{"compound": "monoclinic HfO2", "space_group": "P21/c", "system": "In on Hf's site", "method": "DFT-HSE06", "remark": "the host may rearrange around In_Hf(+1); shallow levels aren't counted", "maximum stable charge [e]": 1}